Within rVV10, an ultrathin sheet of AgHS [#39] (1L) is found to have a cleavage energy of 0.38 J/m². Within r2SCAN+D3(BJ), an ultrathin sheet of RhClI₂ [#12] (1L) is found to have a cleavage energy of 0.22 J/m². Within HSE06+D3, an ultrathin sheet of KSnFI₂ [#11] (1L) is found to have a cleavage energy of 0.16 J/m². Within r2SCAN+rVV10, an ultrathin sheet of W₂O₃I₄ [#12] (number of layers: 2) is found to have a cleavage energy of 0.27 J/m². Within PET-OMat-S+D3(BJ) (machine-learned potential), an ultrathin sheet of magnesium tungsten oxide MgWO₄ [#15] (number of layers: 2) is found to have a cleavage energy of 0.41 J/m². Within r2SCAN+D3(BJ), a sheet of CdClI [P21/m] (1 layer) is found to have a cleavage energy of 0.16 J/m². An ultrathin sheet of ordered WSe₀.₅Te₁.₅ [#26] (1L) was studied in r2SCAN+rVV10, where its cleavage energy equals 0.36 J/m². An ultrathin sheet of yttrium gallium iodide YGaI [#164] (number of layers: 2) was studied in r2SCAN+D3(BJ), where its cleavage energy equals 0.25 J/m².